NdPt₄Sr (F-43m, No. 216) was studied in r²SCAN (remark: 4f moments left out), where its net magnetic moment per f.u. equals 0.00 μ_B. F₆FeKNi (C2/c, No. 15) was studied in r²SCAN, where its total spin moment per formula unit equals 0.00 μB. Within r²SCAN+rVV10, Ge₃Y₂Zn₆ (P-62m, No. 189) is found to have a total magnetic moment per formula unit of 0.00 μB. Cu₂F₃ (R-3c, No. 167) was studied in WC (remark: another spin order may be lower), where its net magnetic moment per f.u. equals 0.98 μ_B. CuF₅KLi (Amm2, No. 38) was studied in HSE, where its net magnetic moment per f.u. equals 0.00 μ_B. Within rev-vdW-DF2+U+SOC, GdInPd₂ (Immm, No. 71) (remark: another spin order may be lower) is found to have a magnetic moment of 7.25 μB/formula unit. Within r²SCAN, AlGd₃Ni₈ (P6₃/mmc, No. 194) is found to have a total spin moment of 20.94 μB per formula unit. Within TM, Br₅FeRb₂ (I4mm, No. 107) (remark: not the ground state) is found to have a magnetic moment of 5.00 μB per formula unit. Sb4O4BrF3 (Pc) was studied in r²SCAN+rVV10, where its magnetic moment per formula unit equals 0.00 μB. FeNi₃ (Pmmn, No. 59) was studied in GGA-PBE, where its total magnetic moment per formula unit equals 4.64 μB. brucite H₂MgO₂ was studied in r²SCAN+rVV10, where its net magnetic moment equals 0.00 μB/formula unit. Cu3Au-type Ni₃Pt was studied in SCAN, where its magnetic moment equals 2.96 μB per formula unit. Within r²SCAN, infinite-layer FeO₂Sr (P4/mmm, No. 123) is found to have a total magnetic moment of 0.00 μB per formula unit. Within r²SCAN+rVV10, C₂₈H₂₂Cl₂CuN₆O₂S₂ (P-1, No. 2) is found to have a magnetic moment of 1.00 μB per formula unit. Within GGA-PBEsol, H₃InK (Pm-3m, No. 221) is found to have a total magnetic moment per formula unit of 0.00 μB. Within r²SCAN, MgMnO₄Pt (Imma, No. 74) is found to have a total magnetic moment per formula unit of 0.00 μB.